crystal, symmetry, method, result
TaSe2, C2/m, r2SCAN+rVV10, interband imaginary permittivity ε″ at 3 eV 3.7; interband imaginary permittivity ε″ at 5 eV 10
Rh3PtGa2, No. 10, DFT (r2SCAN), interband imaginary permittivity ε″ at 0.5 eV 101; interband imaginary permittivity ε″ at 0.75 eV 59; interband imaginary permittivity ε″ at 1 eV 39; interband imaginary permittivity ε″ at 1.25 eV 29; interband imaginary permittivity ε″ at 1.5 eV 26; interband imaginary permittivity ε″ at 2 eV 21
Pt7Sn3, C2/m, DFT (r2SCAN), interband imaginary permittivity ε″ at 0.5 eV 31; interband imaginary permittivity ε″ at 0.75 eV 28; interband imaginary permittivity ε″ at 1 eV 36; interband imaginary permittivity ε″ at 1.25 eV 42; interband imaginary permittivity ε″ at 1.5 eV 36; interband imaginary permittivity ε″ at 2 eV 33
Sc5Pd6In, No. 71, DFT (r2SCAN), interband imaginary permittivity ε″ at 3 eV 6.1; interband imaginary permittivity ε″ at 5 eV 13
Th3P4-type La3S4, -, DFT (r2SCAN), interband imaginary permittivity ε″ at 0.5 eV 6.1; interband imaginary permittivity ε″ at 0.75 eV 5.3; interband imaginary permittivity ε″ at 1 eV 7.8; interband imaginary permittivity ε″ at 1.25 eV 3.0; interband imaginary permittivity ε″ at 1.5 eV 2.2; interband imaginary permittivity ε″ at 2 eV 2.2
SrNiPdZn, No. 160, DFT (r2SCAN), interband imaginary permittivity ε″ at 0.5 eV 58; interband imaginary permittivity ε″ at 0.75 eV 14; interband imaginary permittivity ε″ at 1 eV 14; interband imaginary permittivity ε″ at 1.25 eV 13; interband imaginary permittivity ε″ at 1.5 eV 14; interband imaginary permittivity ε″ at 2 eV 13
Ba2CuGa7, No. 115, DFT (r2SCAN), interband imaginary permittivity ε″ at 0.5 eV 68; interband imaginary permittivity ε″ at 0.75 eV 42; interband imaginary permittivity ε″ at 1 eV 25; interband imaginary permittivity ε″ at 1.25 eV 20; interband imaginary permittivity ε″ at 1.5 eV 21; interband imaginary permittivity ε″ at 2 eV 27
Pt6InGa, No. 123, DFT (r2SCAN), interband imaginary permittivity ε″ at 3 eV 15; interband imaginary permittivity ε″ at 5 eV 7.8
Mg7Ga2Al2, C2/m, DFT (r2SCAN), interband imaginary permittivity ε″ at 3 eV 7.0; interband imaginary permittivity ε″ at 5 eV 1.3
Au3Zn4, No. 166, DFT (r2SCAN), interband imaginary permittivity ε″ at 3 eV 11; interband imaginary permittivity ε″ at 5 eV 4.2
CaNiBi2, No. 129, r2SCAN+rVV10, interband imaginary permittivity ε″ at 0.5 eV 67; interband imaginary permittivity ε″ at 0.75 eV 45; interband imaginary permittivity ε″ at 1 eV 21; interband imaginary permittivity ε″ at 1.25 eV 17; interband imaginary permittivity ε″ at 1.5 eV 13; interband imaginary permittivity ε″ at 2 eV 8.1
Gd2CI, No. 194, DFT (r2SCAN), interband imaginary permittivity ε″ at 3 eV 8.3; interband imaginary permittivity ε″ at 5 eV 6.1
Mg3ZnSn3, No. 65, DFT (r2SCAN), interband imaginary permittivity ε″ at 0.5 eV 127; interband imaginary permittivity ε″ at 0.75 eV 43; interband imaginary permittivity ε″ at 1 eV 41; interband imaginary permittivity ε″ at 1.25 eV 31; interband imaginary permittivity ε″ at 1.5 eV 20; interband imaginary permittivity ε″ at 2 eV 11
Sc8RuAg2, No. 12, DFT (r2SCAN), interband imaginary permittivity ε″ at 0.5 eV 52; interband imaginary permittivity ε″ at 0.75 eV 47; interband imaginary permittivity ε″ at 1 eV 32; interband imaginary permittivity ε″ at 1.25 eV 26; interband imaginary permittivity ε″ at 1.5 eV 23; interband imaginary permittivity ε″ at 2 eV 17
HoAuPb, No. 216, DFT (r2SCAN), interband imaginary permittivity ε″ at 3 eV 14; interband imaginary permittivity ε″ at 5 eV 7.4
Sr2Pt3CuSi4, No. 115, DFT (r2SCAN), interband imaginary permittivity ε″ at 3 eV 6.9; interband imaginary permittivity ε″ at 5 eV 6.5
Ag2InGa2, No. 194, DFT (r2SCAN), interband imaginary permittivity ε″ at 3 eV 6.4; interband imaginary permittivity ε″ at 5 eV 2.7
Y2Cu4ZnSi3, No. 115, DFT (r2SCAN), interband imaginary permittivity ε″ at 3 eV 12; interband imaginary permittivity ε″ at 5 eV 8.7
LaPd2Ga2, No. 129, DFT (r2SCAN), interband imaginary permittivity ε″ at 0.5 eV 95; interband imaginary permittivity ε″ at 0.75 eV 56; interband imaginary permittivity ε″ at 1 eV 40; interband imaginary permittivity ε″ at 1.25 eV 25; interband imaginary permittivity ε″ at 1.5 eV 17; interband imaginary permittivity ε″ at 2 eV 13
V6RhCu, No. 200, DFT (r2SCAN), interband imaginary permittivity ε″ at 3 eV 16; interband imaginary permittivity ε″ at 5 eV 9.0
AgPd2Se4, No. 227, DFT (r2SCAN), interband imaginary permittivity ε″ at 0.5 eV 40; interband imaginary permittivity ε″ at 0.75 eV 12; interband imaginary permittivity ε″ at 1 eV 16; interband imaginary permittivity ε″ at 1.25 eV 23; interband imaginary permittivity ε″ at 1.5 eV 21; interband imaginary permittivity ε″ at 2 eV 18
B1 LaAs, -, r2SCAN+rVV10, interband imaginary permittivity ε″ at 0.5 eV 8.9; interband imaginary permittivity ε″ at 0.75 eV 10; interband imaginary permittivity ε″ at 1 eV 9.3; interband imaginary permittivity ε″ at 1.25 eV 8.7; interband imaginary permittivity ε″ at 1.5 eV 8.5; interband imaginary permittivity ε″ at 2 eV 8.4
Zr3Zn3N, No. 227, DFT (r2SCAN), interband imaginary permittivity ε″ at 3 eV 12; interband imaginary permittivity ε″ at 5 eV 8.7
Ag5BiSe5, No. 12, DFT (r2SCAN), interband imaginary permittivity ε″ at 3 eV 13; interband imaginary permittivity ε″ at 5 eV 7.0